According to r2SCAN+rVV10, S4 Ta1 Y1 in C2/c, #15 has an energy above hull of 92 meV/atom, a cohesive energy of 5.71 eV/atom, a density of 4.61 g/cm³ and a formation energy with spin-orbit coupling of -1.540 eV/atom.

According to HSE12, europium dicarbide in I4/mmm, #139 (under biaxial strain of +3% in the (001) plane) has a lowest optical phonon at the zone centre (negative if imaginary) of 140.3 cm⁻¹.

According to r2SCAN+rVV10 with HSE06 band edges, the Ru (0001)/SiO2 (0001) (quartz structure) interface has an electron barrier of 2.87 eV.

According to r2SCAN, Ag2 Mg10 Y1 in Fmmm, #69 has a states at the Fermi level per eV per atom of its element (Y 4d) of 2.02 and a states at the Fermi level per eV per atom of its element (Ag 4d) of 0.037.

According to r2SCAN, V4AuGaN2 in P-6m2 has a mean Bader basin volume (V) of 9.4 Å³, a mean Bader basin volume (Au) of 20.9 Å³, a mean Bader basin volume (Ga) of 18.3 Å³ and a mean Bader basin volume (N) of 9.8 Å³.

According to r2SCAN+U+rVV10 shifted to the HSE06 gap, cobalt dioxide in C2/m, #12 has a theoretical onset above band gap of 0.63 eV, an onset of direct absorption at 10 per μm of 2.89 eV, a direct absorption at 589 nm of 0.00 per μm and an efficiency of an ideal solar cell 0.5 μm thick by direct absorption of 5.6 %.

According to HSE06, Dy1 Na1 S2 in R-3m, #166 (remark: 4f levels left out) has a theoretical band gap of 3.16 eV.

At the N12 level, Co1 In2 Ni1 Sb2 in R3m, #160 (under biaxial strain of +1% in the (10-10) plane) shows a volume of 19.3 Å³/atom.

According to r2SCAN, Ca3 La2 Pd2 in C2/m, #12 has a states at the Fermi level of 1.00 per eV per atom.

At the HSE06 level, the (110) face of chalcopyrite-ordered InGaAs2 (top layer As, then InGa, from the bulk band edges) shows a surface ionization energy of 5.25 eV.

According to r2SCAN, F6 Ga1 Li1 Pd1 in P-31c, #163 (at 300 kelvin) has a frequency below which heat is carried in 100 nm grains (50%) of 70 cm-1 and a frequency below which heat is carried in 100 nm grains (90%) of 144 cm-1.

At the r2SCAN shifted to the HSE06 gap level, HgTeO3 in P-1 shows an onset of direct absorption at 1 per μm of 3.85 eV, a theoretical onset above band gap of 0.29 eV, an onset of direct absorption at 10 per μm of 4.13 eV, a direct absorption at 589 nm of 0.00 per μm and an efficiency of an ideal solar cell 0.5 μm thick by direct absorption of 0.2 %.

In the lab, Sn(SO4)2 (phase not stated) shows a formation enthalpy of -393.4 kcal/mol (single crystal, 298 K). According to r2SCAN, tin(IV) sulfate in P21/c, #14 has a formation energy of -1.45 eV/atom.

At the r2SCAN+rVV10 level, monoclinic Ta2O5 (100) on a HfO2 (011) [Pbca] substrate shows a work of separation of 1.97 J/m², a shortest distance across of 2.02 Å and an interface dipole of 0.95 eV.

According to MS-PBEl, As2 Si1 Ta3 Zr3 in P-62m, #189 has a density of states within about 0.2 eV of the Fermi level of 1.094 states/eV per atom.

At the r2SCAN with spin–orbit coupling level, Ce1 Ge2 O8 Zr1 in I-4m2, #119 shows a valence spin splitting of 0.00 meV and a conduction spin splitting of 20 meV.